Calculated properties

Task: estimate the r2SCAN meta-GGA result for triclinic AuAg₃Sb₄Te₄ (P1̄) (P-1 order with 33% unlike pairs) (remark: doubtful: it includes the strain energy of another functional's geometry).
Answer: energy relative to the Cm ordering 1.265 meV atom⁻¹